{"compound": "Zn6InAl8Sb9Te6", "space_group": "#5", "method": "r2SCAN+rVV10", "magnetic moment [μB per formula unit]": 0.00}